Simulation summary

YIn3O6 (R3) / DFT-PBEsol / unit-cell volume (hexagonal axes): 395.3 Å³ / number of atoms in the cell: 30
NbV2B (Cmcm) / DFT-r2SCAN / unit-cell volume: 200.2 Å³ / number of atoms in the cell: 16
GeBi2S2Te2 (Imm2) / PET-MAD-S 1.6 (machine-learned potential) / unit-cell volume: 426.1 Å³ / number of atoms in the cell: 14
V6AlAs (Pm-3) / DFT-PBE / unit-cell volume: 109.3 Å³ / number of atoms in the cell: 8
CaPb2Cl6 (P-62m) / vdW-DF-cx / unit-cell volume (Z = 1): 212.3 Å³
Se (Pmma) / r2SCAN+D3(BJ) / unit-cell volume (4 atoms): 94.66 Å³ / volume per atom: 23.66 Å³
V5CAs3 (P63/mcm) / DFT-r2SCAN / unit-cell volume: 229.9 Å³ / number of atoms in the cell: 18
CaZn2Sb2 (P-3m1) / DFT-PBE / unit-cell volume (Z = 1): 130.1 Å³
Pt3In2 (P63/mmc) / r2SCAN+rVV10 / unit-cell volume (20 atoms): 371.6 Å³ / volume per atom: 18.58 Å³
ZrTiSi (I4/mmm) / HSE03 / unit-cell volume (12 atoms): 209.3 Å³
Ga2AlP2As (Cm) / DFT-PBEsol / unit-cell volume (12 atoms): 252.3 Å³ / volume per atom: 21.03 Å³
KLi3P (P-3m1) / DFT-r2SCAN / unit-cell volume: 248.5 Å³ / number of atoms in the cell: 10